Calculated properties

PbFe2Cl6 (C2/c) | r2SCAN+U+rVV10 | nearest neighbours (Fe–Cl): 2.26 Å | nearest neighbours (Pb–Cl): 2.88 Å